Computed values

CsBa6HfRu4O18 in P-3m1
functional: r2SCAN+rVV10
density: 6.36 g/cm^3
energy above the lowest-energy combination of other phases: 12 meV per atom
cohesive energy per atom: 5.68 eV per atom
DOS at the Fermi level: 0.12 per eV per atom

Sb3Se4 in R-3m
functional: r2SCAN+rVV10
remark: elastically unstable
density: 5.97 g/cm^3

wurtzite-derived beryllium silicon nitride
functional: DFT-r2SCAN
density: 3.24 g/cm^3
cohesive energy per atom: 5.91 eV per atom
experiment: density 3.24 g/cm³ (298 K, X-ray)

PdAl31Bi16P16 in C2
functional: r2SCAN+rVV10
density: 4.91 g/cm^3
energy above the lowest-energy combination of other phases: 120 meV per atom
cohesive energy per atom: 3.68 eV per atom

glassy FeCoBP (atomic ratio Fe:Co:B:P = 67:18:8:7)
functional: DFT-r2SCAN
remark: a learned potential made the glass
density: 7.51 g/cm^3

Y2SiTe in I41/amd
functional: r2SCAN+rVV10
density: 5.09 g/cm^3
energy above the lowest-energy combination of other phases: 65 meV per atom
cohesive energy per atom: 5.26 eV per atom
DOS at the Fermi level: 0.13 per eV per atom

Zn2NaPo2 in C2/m, treated as non-magnetic
functional: DFT-r2SCAN
density: 5.67 g/cm^3
cohesive energy per atom: 2.04 eV per atom

amorphous P13Te76Se11
functional: r2SCAN+rVV10
remark: a learned potential made the glass
density: 5.36 g/cm^3

GePdNi2Si2 in P4mm
functional: DFT-r2SCAN
density: 7.286 g/cm^3
nearest-neighbor distance averaged over all atoms: 2.372 Å
lattice parameter a: 3.794 Å
lattice parameter c: 5.583 Å
avg. NN distance at the Ge site (13 neighbors): 2.812 Å

selenium monoxide in C2
functional: r2SCAN+rVV10
density: 4.36 g/cm^3
energy above the lowest-energy combination of other phases: 168 meV per atom
cohesive energy per atom: 3.17 eV per atom

Fe-Ni-Ir compound Fe2Ni2Ir in P63/mmc
functional: DFT-r2SCAN
density: 11.47 g/cm^3
energy above the lowest-energy combination of other phases: 199 meV per atom
cohesive energy per atom: 5.11 eV per atom
DOS at the Fermi level: 0.79 per eV per atom

Al3BeCo4Fe4Si4 in P-43m
functional: DFT-r2SCAN
density: 6.66 g/cm^3
energy above the lowest-energy combination of other phases: 16 meV per atom
cohesive energy per atom: 4.82 eV per atom
DOS at the Fermi level: 0.13 per eV per atom

yttrium aluminum silicide YAlSi in P-62m
functional: DFT-r2SCAN
density: 4.091 g/cm^3
nearest-neighbor distance averaged over all atoms: 2.693 Å
lattice parameter a: 7.012 Å
lattice parameter c: 4.117 Å
avg. NN distance at the Y site (11 neighbors): 3.075 Å

BaAs2P in C2/m
functional: r2SCAN+rVV10
density: 4.95 g/cm^3
energy above the lowest-energy combination of other phases: 11 meV per atom
cohesive energy per atom: 3.78 eV per atom

magnesium zinc beryllium telluride Mg3ZnBeTe5 in P21
functional: r2SCAN+rVV10
density: 4.36 g/cm^3
energy above the lowest-energy combination of other phases: 24 meV per atom
cohesive energy per atom: 3.13 eV per atom

yttrium aluminum nitride Y4Al3N7 in R3m
functional: DFT-PBEsol
density: 5.400 g/cm^3
nearest-neighbor distance averaged over all atoms: 2.248 Å
lattice parameter a: 3.226 Å
lattice parameter c: 54.70 Å
avg. NN distance at the Y site (6 neighbors): 2.354 Å

hafnium nitride Hf4N3 in C2/m
functional: DFT-r2SCAN
density: 13.58 g/cm^3
energy above the lowest-energy combination of other phases: 43 meV per atom
cohesive energy per atom: 7.34 eV per atom
DOS at the Fermi level: 0.35 per eV per atom

amorphous Al75Mg25 oxynitride with 20% N
functional: r2SCAN+rVV10
remark: a learned potential made the glass
density: 3.023 g/cm^3
Young's modulus E: 159.287 GPa
average cation coordination: 4.394
average nearest-neighbor bond length: 1.877 Å
energy of formation ΔE_f: -2.739 eV per atom

zinc platinum oxide Zn2PtO4 in Imma
functional: DFT-r2SCAN
density: 8.28 g/cm^3
cohesive energy per atom: 4.07 eV per atom

amorphous Zr0.67W0.28Si0.05
functional: DFT-r2SCAN
remark: a learned potential made the glass
density: 9.12 g/cm^3

indium sulfide In4S5 in I4/m
functional: DFT-r2SCAN
density: 5.11 g/cm^3
energy above the lowest-energy combination of other phases: 92 meV per atom
cohesive energy per atom: 3.36 eV per atom
DOS at the Fermi level: 0.20 per eV per atom

amorphous Hf-Zr-O (cation ratio Hf:Zr = 63:37)
functional: r2SCAN+rVV10
remark: a learned potential made the glass
density: 7.975 g/cm^3
Young's modulus E: 154 GPa
average cation coordination: 6.42
average nearest-neighbor bond length: 2.117 Å
energy of formation ΔE_f: -3.70 eV per atom

ZnMg5S3Se3 in R3
functional: DFT-r2SCAN
density: 3.016 g/cm^3
nearest-neighbor distance averaged over all atoms: 2.453 Å
lattice parameter a: 7.070 Å
lattice parameter c: 19.84 Å
avg. NN distance at the Mg site (4 neighbors): 2.513 Å

CaLaAsTe in F-43m
functional: r2SCAN+rVV10
density: 5.15 g/cm^3
cohesive energy per atom: 4.82 eV per atom